1. Nb4SnB2As (P-6m2, no. 187): r2SCAN Nb 4d partial density of states at the Fermi level per eV per Nb atom 0.59, Sn 5s partial density of states at the Fermi level per eV per Sn atom 0.027, Sn 5p partial density of states at the Fermi level per eV per Sn atom 0.23, B 2p partial density of states at the Fermi level per eV per B atom 0.063, As 4s partial density of states at the Fermi level per eV per As atom 0.010, As 4p partial density of states at the Fermi level per eV per As atom 0.071
2. CsKSnI4 (I4mm): r2SCAN+rVV10 electron eff. mass (ab plane) 0.15 mₑ, electron effective mass along c 8.8 mₑ
3. LaIr2Si (I41/amd, no. 141): r2SCAN optical reflectivity R at 450 nm 50 %, optical reflectivity R at 550 nm 53 %, optical reflectivity R at 633 nm 53 %, optical reflectivity R at 650 nm 53 %
4. FeTi4(PO4)6 (C2, no. 5): r2SCAN+U shifted to the HSE06 gap direct absorption edge (α = 1 μm⁻¹) 2.93 eV, calculated absorption onset relative to the band gap 0.01 eV, direct absorption edge (α = 10 μm⁻¹) 4.20 eV, coefficient of direct absorption for 589 nm light 0.00 per μm, η_max of an ideal 0.5 μm thick solar cell (direct transitions only) 2.5 %